At the PET-OMat-S (machine-learned potential) level, Al3Cu7 (Cm) shows a volume of the unit cell of 255.0 Å³ and a number of formula units Z of 2. According to r2SCAN+U, Y2CuFeO6 (P21/c) has a volume of the unit cell (Z = 2) of 220.0 Å³. At the r2SCAN+rVV10 level, Sr2ZrPbO6 (Pm) shows a volume of the unit cell of 186.9 Å³ and a number of formula units Z of 1. According to DFT (r2SCAN), Hf21TlGeC14Sb13 (R3) has a volume of the unit cell (hexagonal axes) of 3099 Å³ and a number of atoms in the cell of 150. At the DFT-PBEsol level, Fe5Zn (Cmmm) shows a volume of the unit cell of 135.3 Å³ and a number of atoms in the cell of 12. According to hybrid DFT (HSE06), Sr2YTaO6 (P21/c) has a volume of the unit cell (20 atoms) of 280.7 Å³ and a volume per atom of 14.03 Å³. At the PET-MAD-S 1.6 (machine-learned potential) level, La4SnP (P4/mmm) shows a volume of the unit cell of 196.3 Å³, a number of formula units Z of 1 and a volume per atom of 32.72 Å³. At the DFT (r2SCAN) level, Bi3Sb3Te8 (C2/m) shows a volume of the unit cell of 975.1 Å³, a number of formula units Z of 2 and a volume per atom of 34.82 Å³. According to DFT (r2SCAN), HfTa3Nb (Cmcm) has a volume of the unit cell of 375.0 Å³, a number of formula units Z of 4 and a volume per atom of 18.75 Å³. At the MACE-MPA-0 (machine-learned potential) level, Mo (Im-3m) shows a volume of the unit cell (2 atoms) of 31.29 Å³. At the hybrid DFT (HSE06) level, NbMo2 (Cmcm) shows a volume of the unit cell (Z = 4) of 193.4 Å³. According to DFT (r2SCAN), ScPdAs (P63mc) has a volume of the unit cell of 106.4 Å³, a number of formula units Z of 2 and a volume per atom of 17.73 Å³. At the DFT (r2SCAN) level, rock-salt SnP (Fm-3m) shows a volume of the unit cell of 170.9 Å³ and a number of formula units Z of 4. At the DFT (r2SCAN) level, LiSbO3 (Pnna) shows a volume of the unit cell of 216.6 Å³, a number of atoms in the cell of 20 and a volume per atom of 10.83 Å³. According to DFT (r2SCAN), K2Ti6O13 (C2/m) has a volume of the unit cell (84 atoms) of 1156 Å³. At the SCAN level, Hf2InC MAX phase shows a volume of the unit cell (8 atoms) of 138.4 Å³. At the PET-OMAD-S (machine-learned potential) level, Mg3P (Pm-3m) shows a volume of the unit cell (Z = 1) of 74.64 Å³. According to DFT (r2SCAN), rock-salt AlP has a volume of the unit cell (8 atoms) of 128.3 Å³. At the r2SCAN+rVV10 level, AgTe4 (C2) shows a volume of the unit cell (20 atoms) of 623.0 Å³. At the DFT (LDA) level, Ti3ZnN2 (P63/mmc) shows a volume of the unit cell of 136.4 Å³ and a number of formula units Z of 2. According to DFT (r2SCAN), Pd2Ni3 (Pm) has a volume of the unit cell of 125.6 Å³, a number of atoms in the cell of 10 and a volume per atom of 12.56 Å³. According to PET-OMat-S (machine-learned potential), HfTaNb2N4 (P4mm) has a volume of the unit cell (8 atoms) of 89.11 Å³. At the optB88-vdW level, CoTiO3 (R-3) shows a volume of the unit cell (hexagonal axes, 30 atoms) of 307.8 Å³. According to DFT-PBEsol, HfAuAl (Amm2) (remark: doubtful: it relaxed to a cell whose proportions differ from the given one's by over 8%) has a volume of the unit cell (Z = 2) of 106.2 Å³.